First-principles data

Calculations on SnNiF4 (C2/c, No. 15) with r2SCAN+U yield a computed minimum direct energy gap of 4.17 eV and a computed band gap with SOC of 4.06 eV. With MACE-MPA-0 (machine-learned potential), we obtain for SrBaRb2I6 (R3, No. 146) a bulk elastic modulus of 14 GPa. With DFT-r2SCAN, we obtain for Na3CrV2S6 (C2/m) a magnetic moment of 0.58 μ_B/atom. Calculations on ZnRb2GeSe4 (I-42m, No. 121) (at T = 300 K) with r2SCAN+rVV10 yield a median speed of heat-carrying phonons along the lowest-κ direction of 1.2 km s⁻¹ and a median lifetime of phonons carrying heat along the worst-conducting direction of 8.9 ps. With r2SCAN with spin–orbit coupling, we obtain for holes in SiP2O7 (P21/c) a Seebeck coefficient α for a doping density of 1e+18/cm³ at 600 K of 730 uV/K, a Seebeck coefficient α for a doping density of 1e+19/cm³ at 600 K of 532 uV/K, a Seebeck coefficient α for a doping density of 1e+20/cm³ at 600 K of 335 uV/K and a Seebeck coefficient α for a doping density of 1e+21/cm³ at 600 K of 149 uV/K. Calculations on Sn2Ir3Ca (P6/mmm, No. 191) with DFT-r2SCAN yield an ε_2 at 0.5 eV excluding the intraband (Drude) term of 33, an ε_2 at 0.75 eV excluding the intraband (Drude) term of 40, an ε_2 at 1 eV excluding the intraband (Drude) term of 33, an ε_2 at 1.25 eV excluding the intraband (Drude) term of 21, an ε_2 at 1.5 eV excluding the intraband (Drude) term of 14 and an ε_2 at 2 eV excluding the intraband (Drude) term of 16. Calculations on F on O's site next to Zr on Hf's site in monoclinic HfO2 (P21/c) with PBE0 yield a (1+/0) thermodynamic transition level above the valence band edge of 5.59 eV and a (0/1-) thermodynamic transition level above the valence band edge of 6.03 eV. With TM, we obtain for antifluorite dicalcium stannide ([001] axis strained uniaxially by -1%) an energy relative to the unstrained structure of 1.061 meV per atom and a σ (uniaxial, tension positive) of -0.667 GPa. With DFT-HSE06, we obtain for fluorine at the oxygen position in silicon(IV) oxide (I-42d, No. 122) (remark: further charges may be stable) a (1+/1-) thermodynamic transition level above the valence band edge of 5.22 eV and a (1+/1-) thermodynamic transition level below the conduction band edge of 2.49 eV. Calculations on NdPrK2Se4 (P2/m, No. 10) with r2SCAN+rVV10 yield an enthalpy of formation of -2.03 eV atom⁻¹. Calculations on Nb2CrMn (P4/mmm) with DFT-r2SCAN yield an unscreened intraband plasma energy of 5.92 eV, a lowest plasmon excitation energy of 11.18 eV, a solar absorptance of an opaque sample of 39 %, a daylight transmittance of a 10 nm film of 11 %, a spectral width of the indefinite-permittivity range of 0.00 eV and an average interband contribution to Im(ε) in the 800–2500 nm range of 28. Calculations on Ni20Mn3P6 (Fm-3m, No. 225) with DFT-r2SCAN yield a volumetric mass density of 7.70 g cm⁻³, an E_hull (compound itself excluded from the hull) of -7 meV per atom, an energy of cohesion of 4.68 eV atom⁻¹ and a density of states at the Fermi level of 0.23 per eV per atom. Calculations on Pt6La2As (C2/m, No. 12) with DFT-r2SCAN yield a spectral width of the indefinite-permittivity range of 0.00 eV and an average interband contribution to Im(ε) in the 800–2500 nm range of 41. Calculations on Al2Au2Sr (P4/nmm, No. 129) with DFT-r2SCAN yield an average Bader volume per Sr atom of 18.6 Å3, an average Bader volume per Au atom of 33.6 Å3 and an average Bader volume per Al atom of 10.2 Å3. Calculations on AuAgK2S2 (C2/m, No. 12) with r2SCAN+D3(BJ) yield a harmonic average of the effective mass of holes over crystal directions of 0.945 m₀. With DFT-r2SCAN, we obtain for AuSc3N (Pm-3m, No. 221) a Sc magnetic moment of 0.08 Bohr magnetons and an Au magnetic moment of 0.05 Bohr magnetons. With DFT-r2SCAN, we obtain for AuLaSi (P-6m2, No. 187) an average net Bader charge per La atom of 1.65 e, an average net Bader charge per Au atom of -1.36 e and an average net Bader charge per Si atom of -0.29 e. Calculations on ordered GaSb0.5P0.5 (I-42d, No. 122) (at T = 300 K) with DFT-r2SCAN yield a median MFP of heat-carrying phonons of 290 nm, a κ-weighted median phonon speed of 2.4 km s⁻¹ and a median phonon lifetime (heat-carrying modes) of 120 ps. Calculations on oxygen at the arsenic position neighboring antisite arsenic on the gallium sublattice in zinc-blende gallium monoarsenide with DFT-HSE06 yield a binding energy (positive means attraction) for As_{Ga}^0 + O_{As}^1+ ⇌ (As_{Ga}-O_{As})^1+ of 2.05 eV. Calculations on In3Sn2Bi (P21/m) with DFT-HSE06 yield a computed energy gap of 0.00 eV. With DFT-r2SCAN, we obtain for IrRuMnTi (F-43m, No. 216) a largest local spin moment inside an integration sphere of 3.78 Bohr magnetons. Calculations on the (101) surface of SnMgNd (I4/mmm, No. 139) (outermost layer Nd, subsurface Sn) with DFT-r2SCAN yield an electron work function of 2.63 eV. Calculations on CB electrons in rubidium closo-dodecaborate (Fm-3, No. 202) with HSE06 with spin–orbit coupling yield a Seebeck coefficient α for a doping density of 1e+18/cm³ at 900 K of -565 uV/K, a Seebeck coefficient α for a doping density of 1e+19/cm³ at 900 K of -368 uV/K and a Seebeck coefficient α for a doping density of 1e+20/cm³ at 900 K of -181 uV/K. With r2SCAN+rVV10 with HSE06 band edges, we obtain for vanadium at the tin position in SnMg2SiAs4 (I-4, No. 82) a PL FWHM (300 K, electron capture, initial charge 0) of 0.24 eV.